Simulation summary

Formula; Symmetry; Theory; Result
Sr2Ir; C2/m; HSE12s+SOC; conventional cell volume (12 atoms) 389.7 Å³
rock-salt SrSe; Fm-3m; rev-vdW-DF2; "conventional cell volume 247.7 Å³; number of formula units Z 4"
F2O2W; Pmc2_1, no. 26; DFT-LDA; "conventional cell volume 183.9 Å³; number of atoms in the cell 10"
O4ScTa; P-4m2, no. 115; DFT (PBEsol); "conventional cell volume 62.31 Å³; number of formula units Z 1; volume per atom 10.38 Å³"